Within r²SCAN shifted to the HSE06 gap, IrN₂ (P2₁/c) is found to have a calculated onset above band gap of 0.68 eV, an onset of direct absorption at 10 per μm of 2.07 eV, a direct absorption at 589 nm of 12 per μm and an efficiency of an ideal solar cell 0.5 μm thick by direct absorption of 14.8 %.

Within r²SCAN+rVV10, CsAg₂YBr₆ (R3) is found to have a nearest neighbours (Y–Br) of 2.80 Å, a nearest neighbours (Ag–Br) of 2.84 Å and a nearest neighbours (Cs–Br) of 3.46 Å.

non-crystalline Ti₂₅.₈Nb₆.₅O₆₇.₇ was studied in r²SCAN+rVV10 (remark: a learned potential made the glass; this method failed its lab check; its conductivities tend to be low), where its Allen-Feldman thermal conductivity at 300 K equals 1.14 W/(m K) and its thermal diffusivity at 300 K equals 0.443 mm²/s.

Within DFT-r2SCAN, the (0001) ZnCr₄AsS₄ surface (P3m1) is found to have a surface energy of 0.6 J/m2.

RbCuO₂ (Cmcm) was studied in DFT-r2SCAN, where its energy of formation equals -1.1 eV/atom.

Ba₂Mn₂As₂O (C2/m) was studied in DFT-r2SCAN, where its rms displacement at 298 K (As, a) equals 0.091 Å, its rms displacement at 298 K (As, b) equals 0.088 Å, its rms displacement at 298 K (As, c) equals 0.090 Å, its rms displacement at 298 K (O, a) equals 0.081 Å, its rms displacement at 298 K (O, b) equals 0.121 Å and its rms displacement at 298 K (O, c) equals 0.117 Å.

Mg₃MoO₆ (R3) was studied in Boltzmann equation in r²SCAN, where its share of the lattice thermal conductivity that is tunnelling between modes at 300 K by the Boltzmann equation in r2SCAN equals 7.01 %, its ratio of the best direction's lattice thermal conductivity to the worst's at 300 K by the Boltzmann equation in r2SCAN equals 1.10, its lattice thermal conductivity in its worst direction at 300 K by the Boltzmann equation in r2SCAN equals 6.13 W/(m K), its mean width of the phonons, as a share of their frequency, at 300 K by the Boltzmann equation in r2SCAN equals 2.00 % and its mean lattice thermal conductivity at 300 K by the Boltzmann equation in r2SCAN equals 6.53 W/(m K).

Within r²SCAN+rVV10, Ca₆FeN₅ (P6₃/mcm) is found to have a spin polarisation near the Fermi level of 99.61 % and a largest spin moment on one atom of 2.286 μB.

Within DFT-r2SCAN, Co₄Ni₃ (Immm) is found to have a lattice constant a of 2.423 Å, a lattice constant b of 3.597 Å, a lattice constant c of 17.10 Å, a density of 9.180 g/cm³, a mean distance to the nearest neighbour of 2.423 Å and a shortest distance between two atoms of 2.423 Å.

Within DFT-r2SCAN, a self-trapped electron in Ca3TeO6 (P21/c) is found to have a trapping energy of 1.00 eV, a level below conduction band of 2.60 eV, a distortion energy of 1.60 eV and a hopping barrier of 0.58 eV.

Rb₂LiDyCl₆ (P2₁/c) was studied in r²SCAN+rVV10, where its energy of formation equals -2.5 eV/atom.

SrMgSbF (P4/nmm) (temperature: 600 K) was studied in DFT-r2SCAN, where its lattice thermal conductivity equals 1.6 W/(m K), its isotopically pure lattice thermal conductivity equals 1.6 W/(m K), its lattice thermal conductivity in 100 nm grains equals 1.3 W/(m K), its lattice thermal diffusivity equals 0.91 mm²/s, its isochoric heat capacity equals 1.73 MJ/(m³ K) and its heat capacity weighted anharmonic linewidth percent of frequency equals 6.0.

KRhSe2 (R3m) was studied in DFT-PBEsol, where its mean electron mass equals 0.31 m_e.

Ag3Au2Bi2 (C2/m) was studied in DFT-r2SCAN, where its plasma frequency equals 4.69 eV, its rms Fermi velocity equals 7.56 ×10⁵ m/s, its resistivity times mean free path equals 18.2 ×10⁻¹⁶ Ω m², its lowest plasma frequency equals 4.28 eV, its highest plasma frequency equals 4.89 eV and its resistivity times mean free path along best axis equals 16.5 ×10⁻¹⁶ Ω m².

amorphous Si43H36N21 at 2.066 g/cm³ was studied in r²SCAN+rVV10 (remark: a learned potential made the glass; this method failed its lab check; its conductivities tend to be low), where its Allen-Feldman thermal conductivity at 300 K equals 0.584 W/(m K) and its thermal diffusivity at 300 K equals 0.327 mm²/s.

Mg3HgTe4 (P-43m) (at 2 GPa) was studied in PET-OMat-S (machine-learned potential), where its lowest optical phonon at the zone centre (negative if imaginary) equals 21.56 cm⁻¹.

Within vdW-DF-cx, Sn₂S₂SeTe (P3m1) (-0.5% strain applied along the [11̄00] axis) is found to have a volume of 26 Å³/atom.

Within r²SCANh, perovskite KCuF₃ (I4/mcm) is found to have an energy of formation of -2.5 eV/atom.

Na₃TmCl₆ (R3̄) was studied in r²SCAN+rVV10, where its hole mass (in the ab plane) equals 7.0 m_e and its hole mass (along c) equals 5.2 m_e.

LiSr₄Nb₃O₁₂ (Im3̄m) was studied in DFT-r2SCAN, where its mean electron mass equals 0.79 m_e.

Ti₂VIr (P4/mmm) was studied in DFT-r2SCAN, where its interband ε2 (0.5 eV) equals 63, its interband ε2 (0.75 eV) equals 42, its interband ε2 (1 eV) equals 37, its interband ε2 (1.25 eV) equals 36, its interband ε2 (1.5 eV) equals 36 and its interband ε2 (2 eV) equals 23.

Within DFT-HSE06, Ba₃WN₄ (Pmn2₁) is found to have a calculated least direct gap of 2.69 eV, a calculated band gap with spin-orbit coupling of 2.53 eV and a calculated least direct gap with spin-orbit coupling of 2.68 eV.

Y3Co4As4 (Immm) was studied in PET-OMat-S (machine-learned potential), where its bulk modulus equals 111 GPa.

Within r²SCAN+rVV10, Rb₃Ce₂ThTe₆ (C2/m) is found to have an energy of formation of -1.6 eV/atom.